Within r²SCAN+rVV10, La4As3S (space group Cmmm) is found to have an interband ε2 (3 eV) of 6.7 and an interband ε2 (5 eV) of 7.6.
Within r2SCAN meta-GGA, Al₄GaAg₂ (space group #166) is found to have a lattice constant a of 2.971 Å, a lattice constant c of 45.29 Å, a density of 5.661 g/cm³, a mean distance to the nearest neighbour of 2.745 Å and a shortest distance between two atoms of 2.726 Å.
Electron transport in In₂HgCu₂S₅ (space group #8) was studied in r²SCAN + spin-orbit coupling (remark: The undoped crystal's own electrons and holes change the coefficient by 10 μV/K or more up to 10¹⁸ per cm³ at 300 K, up to 10¹⁹ at 600 K and up to 10¹⁹ at 900 K, and the second set's often at heavier doping and lower temperature too. Those values hang on the gap, and on giving electrons and holes the same relaxation time. r2SCAN can close a real gap), where its highest power factor over relaxation time (300 K) equals 0.76 ×10¹⁰ W/(m K² s), its highest power factor over relaxation time (600 K) equals 2.7 ×10¹⁰ W/(m K² s) and its highest power factor over relaxation time (900 K) equals 5.5 ×10¹⁰ W/(m K² s).
Within r²SCAN+rVV10, Fm-3m TiN(100) on C2/m Y2Si2O7(010) (remark: this method failed a lab check: work of separation) is found to have a work of separation of 0.99 J/m².
Within r²SCAN+rVV10, Gd₂BiO₂(001) [I4/mmm] grown on Cu₃Au(100) [Pm3̄m] is found to have a work of separation of 3.13 J/m², a shortest distance across of 3.09 Å and a contact potential of -0.81 eV.
Within r²SCAN+U, Li4Mn3Fe(BO3)4 (space group P1) is found to have a field gradient Vzz (Fe) of 16.6 ×10²¹ V/m² and a field gradient's asymmetry (Fe) of 0.18.
La2YScP4 (space group P2/m) was studied in r2SCAN meta-GGA, where its resistivity times mean free path along worst axis equals 208 ×10⁻¹⁶ Ω m².
Within r2SCAN meta-GGA, the (010) surface plane of titanium monosilicide (space group #63) (Ti-terminated, with Si beneath) is found to have a work function of 3.49 eV.
Within HSE06 hybrid DFT, ordered K₁.₅Li₀.₅MgGeO₄ (space group #29) is found to have a computed least direct gap of 5.31 eV.
Within DD-RSH-CAM, interstitial vanadium in epsilon-silver vanadium oxide is found to have a transition level above valence band (+5/+4) of 0.83 eV and a transition level below conduction band (+5/+4) of 1.99 eV.
Within r²SCAN+rVV10, Sc₂Cs₃Cl₉ (space group #167) (300 K) is found to have a frequency below which heat is carried (50%) of 29 cm-1 and a frequency below which heat is carried (90%) of 147 cm-1.
indium orthotantalate (space group #12) (+0.75% uniaxial strain parallel to [010]) was studied in r2SCAN meta-GGA, where its lowest optical phonon at the zone centre (negative if imaginary) equals 64.90 cm⁻¹, its mean electronic relative permittivity equals 3.922 and its long-wavelength refractive index (mean over directions) equals 1.980.
Within HSE06 hybrid DFT, ZrRuCoGa (space group F-43m) (remark: doubtful: it includes the strain energy of another functional's geometry) is found to have an energy of formation of -0.58 eV/atom.
RuCaC (space group #129) (P = 1.5 GPa) was studied in HSE06 hybrid DFT, where its density of states within about 0.2 eV of the Fermi level equals 0.207 states/eV per atom.
BiRuMg (space group #139) was studied in r2SCAN meta-GGA, where its quadrupole coupling size (Ru) equals 55.7 MHz, its highest NQR line (Ru) equals 16.6 MHz, its field gradient Vzz (Bi) equals -28.0 ×10²¹ V/m², its field gradient's asymmetry (Bi) equals 0.00, its quadrupole coupling size (Bi) equals 285 MHz and its highest NQR line (Bi) equals 47.6 MHz.
Within r2SCAN meta-GGA, ABW-type AlCsSiO₄ is found to have a powder d of 0.19 pm/V, a largest d with pump and harmonic polarised alike of 0.30 pm/V and a Miller ratio of 0.056 pm/V.
V₄CSe₅ (space group #12) was studied in r2SCAN meta-GGA, where its elastic constant (C11) equals 30.0 GPa, its elastic constant (C12) equals 9.9 GPa, its elastic constant (C13) equals 11.7 GPa, its elastic constant (C22) equals 145 GPa, its elastic constant (C23) equals 36.7 GPa and its elastic constant (C33) equals 123 GPa.
Hf6In2S (space group Fm-3m) was studied in r2SCAN meta-GGA, where its energy above hull equals 55 meV/atom, its cohesive energy equals 5.59 eV/atom, its density equals 11.45 g/cm³ and its formation energy with spin-orbit coupling equals -0.486 eV/atom.
La2Ir3AgGe4 (space group P-4m2) was studied in r2SCAN meta-GGA, where its computed band gap with spin-orbit coupling equals 0.00 eV.
Fe₂Mn₂WTiSi₂ (space group #122) was studied in r2SCAN meta-GGA, where its energy of formation equals -0.30 eV/atom.
SrRb₂P₂O₆ (space group #12) was studied in r2SCAN meta-GGA, where its rms displacement along one axis at 298 K (Rb) equals 0.131 Å, its rms displacement along one axis at 298 K (Sr) equals 0.084 Å, its rms displacement along one axis at 298 K (P) equals 0.083 Å and its rms displacement along one axis at 298 K (O) equals 0.122 Å.
Within DFT-LDA, P substituting for C (site 1 of 2) in Zr8Al2C3N3 (space group P-3m1) (1 in 9) is found to have a density of states within about 0.4 eV of the Fermi level of 0.312 states/eV per atom.
Sr4Ru3O10 (space group Cmce) was studied in r2SCAN meta-GGA, where its magnetisation equals 0.32 T and its spin polarisation at Fermi level equals -100 %.
Al₁₃Mn₄Si₄ (space group #216) was studied in r2SCAN meta-GGA, where its volume equals 14.8 Å³/atom.
ZnCoMn₂ (space group #99) (P = 5 GPa) was studied in r2SCAN meta-GGA, where its density of states within about 0.2 eV of the Fermi level equals 0.901 states/eV per atom, its mean Fermi velocity equals 2.210 10⁵ m/s, its spin polarisation near the Fermi level equals -48.46 % and its largest spin moment on one atom equals 3.684 μB.
Within r²SCAN+U, V₅CoO₁₂ (space group #1) is found to have a mean phonon frequency (Co) of 185 cm-1, a mean phonon frequency (V) of 363 cm-1 and a mean phonon frequency (O) of 414 cm-1.
PuBiRb₂Te₄ (space group #10) was studied in r²SCAN+rVV10, where its electrons per atom (filled shells, Pu 5f) equals 5.3, its band centre from the valence band top (filled shells, Pu 5f) equals -0.78 eV, its electrons per atom (filled shells, Te 5s) equals 1.7, its band centre from the valence band top (filled shells, Te 5s) equals -10.38 eV, its electrons per atom (filled shells, Te 5p) equals 4.7 and its band centre from the valence band top (filled shells, Te 5p) equals -1.91 eV.
Within r²SCAN + spin-orbit coupling, PdCo₅Sc₆ (space group #65) is found to have a spin magnetisation of 0.10 T.
Nb₄InO₅F (space group #123) was studied in r2SCAN meta-GGA, where its shear modulus equals 86.1 GPa, its Young's modulus equals 219 GPa, its Poisson ratio equals 0.27, its density equals 6.59 g/cm³, its hydrostatic bulk modulus equals 149 GPa and its universal anisotropy index equals 1.7.
Within r2SCAN meta-GGA, K3BaNb4O12 (space group Im-3m) is found to have an energy of formation of -2.88 eV/atom.
Within r2SCAN meta-GGA, BaAl2TeO6 (space group C2/c) (at 600 K) is found to have a median free path (heat carriers) of 7.5 nm, a median speed (heat carriers) of 2.7 km/s and a median lifetime (heat carriers) of 3.1 ps.
InAsO₄·H₂O (space group #2) (300 K) was studied in r2SCAN meta-GGA, where its cubic forces at classical thermal displacements percent of harmonic equals 18.